* ZnMg2BN3 (P-6m2): hybrid DFT (HSE06) computed bandgap energy 2.10 eV
* K2Sr2PbO5 (C2/m): DFT (r2SCAN) computed bandgap energy 1.33 eV